Within DFT-PBEsol, Ga2Pt3Sr (P6/mmm, No. 191) is found to have a unit cell volume (Z = 1) of 108.3 Å³ and a volume per atom of 18.05 Å³.

cubic diamond (C) was studied in r2SCAN0, where its conventional cell volume equals 44.40 Å³ and its number of atoms in the cell equals 8.

Within r2SCANh, Hf2Pb2SrS7 (Cmc21, No. 36) is found to have a volume of the conventional unit cell of 1191 Å³ and a number of atoms in the cell of 48.

PtSi (Pm-3m, No. 221) was studied in RPBE, where its volume of the conventional unit cell equals 29.54 Å³ and its number of formula units Z equals 1.

Heusler AlZrNi2 was studied in revPBE, where its cell volume (16 atoms) equals 234.1 Å³.

TaInN (Ima2, No. 46) was studied in DFT-r2SCAN, where its unit cell volume equals 1518 Å³ and its number of formula units Z equals 32.

Within SCAN, ScKS2 (P-3m1, No. 164) is found to have a cell volume of 92.40 Å³ and a number of formula units Z of 1.

MgZnAg6 (P4/mmm, No. 123) was studied in DFT-PBE, where its cell volume V equals 140.0 Å³ and its number of formula units Z equals 1.

Ta2Si (P63/mmc, No. 194) was studied in vdW-DF3-opt2, where its unit cell volume (6 atoms) equals 97.10 Å³.

Within DFT-PBEsol, Bi4AsPSe3S (Cm, No. 8) is found to have a conventional cell volume of 517.8 Å³ and a number of formula units Z of 2.

In2AsSb (R3m, No. 160) was studied in DFT-r2SCAN, where its conventional cell volume (hexagonal axes) equals 763.6 Å³ and its number of formula units Z equals 6.

CsBa2InPa2O9 (P3m1) was studied in DFT-r2SCAN, where its volume of the unit cell (Z = 1) equals 249.3 Å³.

Tc2SrK2O5F2 (I4/mmm, No. 139) was studied in DFT-r2SCAN, where its cell volume V (24 atoms) equals 331.4 Å³ and its volume per atom equals 13.81 Å³.

TiV2C2 (R-3m) was studied in DFT-r2SCAN, where its volume of the unit cell (hexagonal axes) equals 158.4 Å³, its number of atoms in the cell equals 15 and its volume per atom equals 10.56 Å³.

Zr2CaBaO6 (P4/mmm, No. 123) was studied in SevenNet-l3i5 (machine-learned potential), where its unit-cell volume equals 149.1 Å³ and its number of formula units Z equals 1.

ReBaO3Cl3 (Cm, No. 8) was studied in r2SCAN+rVV10, where its cell volume equals 346.7 Å³ and its number of formula units Z equals 2.